Calculated properties

When YZrAl (P4/nmm) is calculated with r²SCAN, the E_f is -0.32 eV/atom.
When Cu3Ti3O8 (R-3m) is calculated with r²SCAN, the E_f is -2.21 eV/atom.
When IrAg2In3 (P2/m) is calculated with HSE06, the E_f is 0.03 eV/atom.
We ran r2SCAN+rVV10 on GaSn2Bi (I-42d) and found that its E_f is 0.05 eV/atom.
We ran r2SCAN+rVV10 on Ba2F5 (R-3m) and found that its E_f is -3.62 eV/atom.
We ran BEEF-vdW on Y3Si7 (Cmmm) (remark: doubtful: it includes the strain energy of another functional's geometry) and found that its E_f is -0.35 eV/atom.
We ran HSE06 on ordered LiSn0.5Ge0.5Se0.5S1.5 (Cm) and found that its E_f is -0.82 eV/atom.
We ran r2SCAN+rVV10 on Ni3TeSe (P21/m) and found that its E_f is -0.17 eV/atom.
We ran r2SCAN+rVV10 on NiSnSb (Pmn21) and found that its E_f is -0.17 eV/atom.
We ran r²SCAN on Ca2AuGe (P4/mmm) and found that its E_f is -0.73 eV/atom.
We ran rev-vdW-DF2 on Al3B5N5P3 (P3m1) and found that its E_f is -0.31 eV/atom.
We ran HSE06 on HgNb2O6 (Pbcn) and found that its E_f is -2.15 eV/atom.